Calculated properties

compound & symmetry & theory & remark & result \\
\hline
LiRh2Si2 & P4/mbm & HSE06 & - & conventional cell volume (Z = 2) 132.0 Å³ \\
Co3Ga6Ni2Rh & I4/mmm & HSE06 & doubtful & conventional cell volume 302.6 Å³; number of atoms in the cell 24; volume per atom 12.61 Å³ \\
GeMnZr & Pnma & PBE & - & conventional cell volume (12 atoms) 199.9 Å³; volume per atom 16.66 Å³ \\
Sr2Ag2ZrS5 & C2/m & PBEsol & - & conventional cell volume (Z = 2) 432.6 Å³ \\
altaite (PbTe) & - & WC & - & conventional cell volume (Z = 4) 266.3 Å³; volume per atom 33.28 Å³ \\
GeSi3TiZr & C2 & r2SCAN & - & conventional cell volume 189.4 Å³; number of formula units Z 2 \\
IrSi3Th & I4mm & r2SCAN & - & conventional cell volume (10 atoms) 177.1 Å³; volume per atom 17.71 Å³ \\
PPbSeY & P4/mmm & PBE & - & conventional cell volume (Z = 1) 104.1 Å³ \\
Ce3Rb4SbSe8 & R-3m & r²SCAN+rVV10 & - & conventional cell volume (hexagonal axes) 1551 Å³; number of atoms in the cell 48 \\
TiAgAl & P63/mmc & PBEsol & - & conventional cell volume 96.86 Å³; number of formula units Z 2; volume per atom 16.14 Å³ \\
CuAlSn2O6 & R3 & PBE & - & conventional cell volume (hexagonal axes) 340.2 Å³; number of formula units Z 3 \\
OsAl2 & I4/mmm & LDA & - & conventional cell volume (6 atoms) 80.92 Å³; volume per atom 13.49 Å³ \\
Al2GaN3 & I-4m2 & r2SCAN & - & conventional cell volume 128.9 Å³; number of formula units Z 2; volume per atom 10.74 Å³ \\
O4TiV & Imm2 & PBE & - & conventional cell volume 136.9 Å³; number of formula units Z 2 \\
Hf3N5Nb5O15Ti2 & P2_1 & HSE06 & - & conventional cell volume (60 atoms) 644.4 Å³ \\
V3OF11 & P1 & r²SCAN+U+rVV10 & - & conventional cell volume (30 atoms) 363.6 Å³; volume per atom 12.12 Å³ \\